Task: estimate the r2SCAN+rVV10 result for monoclinic In₃AsSe₃ (No. 8).
Answer: volume of the conventional unit cell 398.6 Å³ and number of formula units Z 2

Q: What does HSE06+D3 give for orthorhombic InI₂ (No. 52)?
A: The unit-cell volume is 972.5 Å³ and the number of formula units Z is 8.

Q: What does rev-vdW-DF2 give for monoclinic Mo₄SeTe₇ (No. 6)?
A: The unit cell volume is 297.3 Å³ and the number of formula units Z is 1.

Task: estimate the rev-vdW-DF2 result for TaNbBi2 (Pmm2).
Answer: cell volume V 188.9 Å³ and number of atoms in the cell 8

Q: What does DFT-PBE give for monoclinic Ti₄CoNi₃Si₄ (No. 6)?
A: The cell volume (Z = 1) is 158.0 Å³ and the volume per atom is 13.17 Å³.

Task: estimate the r2SCAN+D4 result for rhombohedral Li₄SeBr₂ (No. 160).
Answer: cell volume (hexagonal axes, Z = 3) 450.0 Å³

Task: estimate the PET-OMat-S (machine-learned potential) result for rhombohedral HgZn₃S₃Te (No. 160).
Answer: volume of the conventional unit cell (hexagonal axes) 568.0 Å³ and number of formula units Z 3

Q: What does MEAM (force field) give for orthorhombic NiCu (No. 38)?
A: The unit cell volume (Z = 2) is 45.45 Å³ and the volume per atom is 11.36 Å³.

Q: What does r2SCAN+rVV10 give for trigonal Ac₄TeSeS₄ (No. 164)?
A: The unit cell volume (10 atoms) is 318.1 Å³.

Task: estimate the DFT (r2SCAN) result for monoclinic La₂In₂Sn (No. 12).
Answer: cell volume V (20 atoms) 617.4 Å³

Q: What does hybrid DFT (HSE06) give for zinc-blende BeSe (F-43m)?
A: The unit cell volume (8 atoms) is 136.1 Å³.

Q: What does r2SCAN+rVV10 give for cubic Fr₂NaEuI₆ (No. 225)?
A: The unit cell volume is 1834 Å³, the number of atoms in the cell is 40 and the volume per atom is 45.86 Å³.

Q: What does MS-B86bl give for Mg6PtGa2 (P-62m)?
A: The cell volume V (9 atoms) is 176.6 Å³.

Task: estimate the DFT-PBEsol result for orthorhombic TiWRuAl₃ (No. 38).
Answer: unit cell volume 175.5 Å³ and number of formula units Z 2

Q: What does hybrid DFT (HSE06) give for hexagonal MgGa₂N₂ (No. 194)?
A: The unit cell volume (Z = 2) is 115.9 Å³.

Task: estimate the DFT (r2SCAN) result for hexagonal Ti₄GaAlN₂ (No. 187).
Answer: unit-cell volume 103.8 Å³ and number of formula units Z 1